Computed values

| Compound | Space group | Method | DOS at E_F [per eV per atom] |
|---|---|---|---|
| Fe2VTe3 | P21/m | r2SCAN+rVV10 | 0.18 |
| Ni2CoTe4 | Imma | r2SCAN | 0.40 |
| Al6PtLa2Si4 | R-3m | r2SCAN | 0.24 |
| CuYSi3 | P2/m | r2SCAN | 0.16 |
| Sn3AgTe4 | P2/c | r2SCAN+rVV10 | 0.43 |
| Al3CuLa4 | P4/mmm | r2SCAN | 0.61 |
| Pt2CaGe2 | P4/nmm | r2SCAN | 0.41 |
| In3PtBa | I4mm | r2SCAN | 0.49 |
| InPd2Hf2 | P4/mbm | r2SCAN | 0.47 |
| Pd2Mg3 | R-3 | r2SCAN | 0.33 |
| PaNiCsTe3 | P2_1/m | r2SCAN+rVV10 | 0.34 |
| Zn8CuMg3 | R3m | r2SCAN | 0.22 |
| La3Mg3Pt2In | P-62m | r2SCAN | 0.54 |
| Rh2NiNb2 | C2/m | r2SCAN | 0.85 |
| PtRh2Mg3Y2La | Amm2 | r2SCAN | 0.58 |
| ZrSrSb2 | R3m | r2SCAN+rVV10 | 0.24 |
| CdPt2Ge | Pmmn | r2SCAN | 0.28 |
| La2Pd2Pt | Immm | r2SCAN | 0.52 |
| Ga2Zn2Ir3 | R-3m | r2SCAN | 0.42 |
| Bi8AuPt3 | R-3 | r2SCAN+rVV10 | 0.34 |
| RhMoSi | Pnma | r2SCAN | 0.25 |
| YMg8Cu4 | I4/mmm | r2SCAN | 0.49 |
| Pt3IrLa2Sb4 | P-4m2 | r2SCAN | 0.38 |
| InPt4B | C2/c | r2SCAN | 0.34 |